Calculated properties

According to r2SCAN, Co2Ga3 in P-3m1 has an average vacancy-set energy of 0.60 eV.
At the r2SCAN level, NbSn in P2$_{1}$3 shows an average vacancy-set energy of 2.11 eV.
According to r2SCAN, Dy$_{4}$Cu$_{3}$Ga in R$\bar{3}$m has an average vacancy-set energy of 1.04 eV.